DFT-HSE06 predicts that monoclinic CdSbTe2Cl [C2/m, monoclinic] has a cell volume V of 646.5 Å³ and a number of formula units Z of 4. DFT-PBE gives monoclinic LaYLu2O6 [Pm, monoclinic] a cell volume V (Z = 1) of 142.0 Å³. DFT-PBE predicts that hexagonal BaPdPb [P6_3/mmc, hexagonal] has a cell volume V of 192.9 Å³ and a number of atoms in the cell of 6. DFT-HSE06 gives cubic MgRh2Ga [Fm-3m, cubic] a cell volume V (16 atoms) of 221.4 Å³. DFT (LDA) gives B2NSb [P-6m2] a cell volume V (Z = 1) of 57.36 Å³ and a volume per atom of 14.34 Å³. rMS-RPBEl predicts that orthorhombic ordered Cs0.5Rb0.5PbBr3 [Pmn2_1, orthorhombic] (remark: doubtful: it relaxed to a cell whose proportions differ from the given one's by over 8%) has a cell volume V (20 atoms) of 862.7 Å³. r2SCAN+rVV10 predicts that rhombohedral CS14 [R-3m, rhombohedral] has a cell volume V (hexagonal axes, 45 atoms) of 1141 Å³ and a volume per atom of 25.37 Å³. vdW-DF3-opt1 gives tetragonal CaGeN [P4/nmm, tetragonal] a cell volume V (Z = 2) of 93.77 Å³. GFN1-xTB (tight binding) predicts that monoclinic Ga4NP2As [Cm, monoclinic] has a cell volume V of 323.9 Å³ and a number of atoms in the cell of 16. SevenNet-0 (machine-learned potential) gives T1-phase NaNbO3 [Cmcm] a cell volume V of 494.4 Å³ and a number of formula units Z of 8. r2SCAN+U predicts that orthorhombic Sr6Ti3MoO14 [Pmm2, orthorhombic] has a cell volume V (Z = 1) of 315.1 Å³. r2SCAN+rVV10 predicts that trigonal TiS2 [P-3m1, trigonal] has a cell volume V (Z = 1) of 57.71 Å³.